Computed values

DFT (r2SCAN) gives LaSr$_{2}$SiCl$_{3}$ in P4/mmm, no. 123 a density of 3.33 g/cc, a decomposition energy ΔE$_{d}$ (compound minus competing phases) of 112 meV atom⁻¹, an atomization energy per atom of 4.26 eV/atom and an electronic density of states at the Fermi level N(E$_{F}$) of 0.04 per eV per atom.
DFT (r2SCAN) predicts that SnCuSc in F-43m, no. 216 has a density of 6.34 g/cc, a decomposition energy ΔE$_{d}$ (compound minus competing phases) of -134 meV atom⁻¹, an atomization energy per atom of 4.33 eV/atom and an electronic density of states at the Fermi level N(E$_{F}$) of 0.14 per eV per atom.
DFT (r2SCAN) predicts that Cu$_{3}$Ni$_{2}$La in P6/mmm, no. 191 has a density of 8.42 g/cc, a decomposition energy ΔE$_{d}$ (compound minus competing phases) of -4 meV atom⁻¹, an atomization energy per atom of 4.36 eV/atom and an electronic density of states at the Fermi level N(E$_{F}$) of 0.33 per eV per atom.
r2SCAN+U predicts that Mn$_{2}$MgNa$_{2}$O$_{6}$ in R-3, no. 148 has a density of 3.83 g/cc.
r2SCAN+U predicts that Li2V2O5(SO4) in Cc (no spin) has a density of 2.68 g/cc.
DFT (r2SCAN) predicts that CaSrNH in R3m, no. 160 has a density of 3.32 g/cc, a decomposition energy ΔE$_{d}$ (compound minus competing phases) of 19 meV atom⁻¹ and an atomization energy per atom of 3.59 eV/atom.
r2SCAN+rVV10 gives Ta$_{2}$CCl$_{2}$ in P-3m1, no. 164 a density of 8.76 g/cc, an atomization energy per atom of 6.54 eV/atom and an electronic density of states at the Fermi level N(E$_{F}$) of 0.30 per eV per atom.
DFT (r2SCAN) predicts that Pb$_{2}$NaSbTe$_{4}$ in C2/m, no. 12 has a density of 6.63 g/cc, a decomposition energy ΔE$_{d}$ (compound minus competing phases) of 3 meV atom⁻¹ and an atomization energy per atom of 2.81 eV/atom.
r2SCAN+rVV10 gives Ti$_{2}$MgCN$_{2}$ in P-3m1, no. 164 a density of 4.49 g/cc, a decomposition energy ΔE$_{d}$ (compound minus competing phases) of 34 meV atom⁻¹, an atomization energy per atom of 6.22 eV/atom and an electronic density of states at the Fermi level N(E$_{F}$) of 0.09 per eV per atom.
DFT (r2SCAN) predicts that AlB$_{2}$ in P6/mmm, no. 191 has a density of 3.18 g/cc, a decomposition energy ΔE$_{d}$ (compound minus competing phases) of 18 meV atom⁻¹, an atomization energy per atom of 5.37 eV/atom and an electronic density of states at the Fermi level N(E$_{F}$) of 0.12 per eV per atom. As measured, it has a density of 3.19 g/cm³ (298 K).
DFT (r2SCAN) gives ZrHoN$_{2}$ in R-3m, no. 166 a density of 9.08 g/cc, a decomposition energy ΔE$_{d}$ (compound minus competing phases) of -9 meV atom⁻¹ and an electronic density of states at the Fermi level N(E$_{F}$) of 0.23 per eV per atom.
DFT (r2SCAN) predicts that TiMn$_{2}$Ba$_{4}$SiO$_{12}$ in R-3m, no. 166 has a density of 6.08 g/cc, a decomposition energy ΔE$_{d}$ (compound minus competing phases) of 35 meV atom⁻¹ and an atomization energy per atom of 5.84 eV/atom.
DFT (r2SCAN) predicts that CsSbI$_{4}$ in Cmcm, no. 63 has a density of 4.18 g/cc, a decomposition energy ΔE$_{d}$ (compound minus competing phases) of 44 meV atom⁻¹ and an atomization energy per atom of 2.23 eV/atom.
r2SCAN+rVV10 predicts that La$_{3}$Si$_{2}$As$_{2}$ in R-3m, no. 166 has a density of 5.70 g/cc, a decomposition energy ΔE$_{d}$ (compound minus competing phases) of 23 meV atom⁻¹, an atomization energy per atom of 5.40 eV/atom and an electronic density of states at the Fermi level N(E$_{F}$) of 0.30 per eV per atom.
r2SCAN+U predicts that Mo$_{3}$Fe$_{2}$O$_{12}$ in Imm2, no. 44 has a density of 3.76 g/cc.
DFT-PBEsol predicts that BiAgSr in P6$_{3}$/mmc, no. 194 has a density of 7.71 g/cc and an electronic density of states at the Fermi level N(E$_{F}$) of 0.04 per eV per atom.